DFT results

1. NaGaCl4 (P212121), free carriers (electrons): HSE06 with spin–orbit coupling thermopower S with 1e+18 carriers/cm³ at 900 K -553 uV/K, thermopower S with 1e+19 carriers/cm³ at 900 K -356 uV/K, thermopower S with 1e+20 carriers/cm³ at 900 K -172 uV/K
2. Ba3Se2S (P-3m1), free carriers (electrons): HSE06 with spin–orbit coupling thermopower S with 1e+18 carriers/cm³ at 900 K -639 uV/K, thermopower S with 1e+19 carriers/cm³ at 900 K -441 uV/K, thermopower S with 1e+20 carriers/cm³ at 900 K -248 uV/K, thermopower S with 1e+21 carriers/cm³ at 900 K -87 uV/K
3. non-crystalline Hf-Sr-Al-Zr-O (cation ratio Hf:Sr:Al:Zr = 58:29:7:6): r²SCAN+rVV10 (remark: a learned potential made the glass; this method failed its lab check; its conductivities tend to be low) κAF at 100 K 0.370 W/mK, κAF at 150 K 0.494 W/mK, κAF at 200 K 0.586 W/mK, κAF at 250 K 0.651 W/mK, κAF at 400 K 0.754 W/mK, κAF at 500 K 0.786 W/mK
4. BaCaIn2Sn2 (P-3m1): DFT-r2SCAN nearest-neighbour bond length d(In–Sn) 2.87 angstrom, nearest-neighbour bond length d(Ca–Sn) 3.34 angstrom, nearest-neighbour bond length d(Ba–In) 3.55 angstrom
5. NaLiMnCl4 (Imma): r²SCAN+U effective mass of electrons along the crystallographic b axis 1.0 m_0, effective electron mass in the a direction 13 m_0
6. CsNaMnCl6 (P312): r²SCAN+U+rVV10 electric field gradient Vzz at Cl 20.6 ×10²¹ V/m², asymmetry parameter of the electric field gradient at Cl 0.10, magnitude of the Cl quadrupole coupling constant 40.8 MHz, highest ν_NQR(Cl) 20.4 MHz
7. hexagonal La2O3, V_La center: DFT-r2SCAN (remark: the host may rearrange around v_La(-1)) metastable (-1/-2) level relative to the valence band maximum 1.03 eV
8. Zr2Pt2AlSb (I-42d): DFT-r2SCAN splitting of the top two valence bands 0.00 eV